First-principles data

compound; symmetry; system; functional; result
Ta3SiS6; P6_3/mcm, hexagonal; spin-restricted; r2SCAN+rVV10; E_f -1.05 eV/atom
CaHgGe; Pnma, orthorhombic; -; DFT (LDA); E_f -0.58 eV/atom
Ba3ThSe5S2; Imm2, orthorhombic; P_S; hybrid DFT (HSE06); "(+3/+1) charge transition level above the VBM 0.41 eV; (+3/+1) charge transition level below the CBM 2.07 eV; (+1/0) charge transition level above the VBM 0.92 eV; (+1/0) charge transition level below the CBM 1.57 eV; (0/-1) charge transition level above the VBM 1.21 eV; (0/-1) charge transition level below the CBM 1.27 eV"
Mg5RhAu2In2; P4/mbm, tetragonal; -; DFT (r2SCAN); ρλ along the worst axis 14.0 ×10⁻¹⁶ Ω m²